Compound, Space group, Method, Unit-cell volume (Z = 4) [Å³], Volume per atom [Å³]
RbAuPb2, Cmcm, r²SCAN, 520.6, 32.54